Simulation summary

GGA-PBEsol run on Cu2Pt (Fd-3m), using the MgCu2 cell parameters finished: mean nearest-neighbour (NN) spacing = 2.596 Å, ⟨d_NN⟩ (Pt site, 16-fold coordination) = 2.910 Å
GGA-PBEsol run on rocksalt titanium nitride, +3.6% axial strain along [001] at fixed cross-section finished: mean nearest-neighbour (NN) spacing = 2.102 Å, shortest Ti–neighbor distance in the first coordination shell = 2.102 Å, longest center-to-vertex distance in the Ti coordination polyhedron = 2.178 Å
GGA-PBEsol run on B2PSb (R3m), +3% uniaxial strain along [0001], other dimensions held finished: mean nearest-neighbour (NN) spacing = 2.050 Å, shortest B–neighbor distance in the first coordination shell = 1.961 Å, longest center-to-vertex distance in the B coordination polyhedron = 2.343 Å
GGA-PBEsol run on RuPtAgGa (F-43m), on the lattice of RuPtAgAl finished: mean nearest-neighbour (NN) spacing = 2.667 Å, ⟨d_NN⟩ (Ga site, 8-fold coordination) = 2.667 Å
GGA-PBEsol run on VNbC2 (P3m1), using the NbSiC2 cell parameters finished: mean nearest-neighbour (NN) spacing = 1.964 Å, ⟨d_NN⟩ (V site, 4-fold coordination) = 1.943 Å
GGA-PBEsol run on TlNaO2 (R-3m), biaxially strained by -3% in the (0001) plane, cell otherwise fixed finished: mean nearest-neighbour (NN) spacing = 2.305 Å, shortest Na–neighbor distance in the first coordination shell = 2.392 Å, longest center-to-vertex distance in the Na coordination polyhedron = 2.392 Å
GGA-PBEsol run on Zr2VCN2 (P3m1), using the HfZr2CN2 cell parameters finished: mean nearest-neighbour (NN) spacing = 2.241 Å, ⟨d_NN⟩ (V site, 6-fold coordination) = 2.229 Å
r2SCAN+D3(BJ) run on W2SSe2Te (Cm), 2D sheet, 1L finished: mean nearest-neighbour (NN) spacing = 2.502 Å, distance between the outermost atomic planes = 3.515 Å, lattice parameter along the a axis = 3.327 Å, lattice constant b = 5.750 Å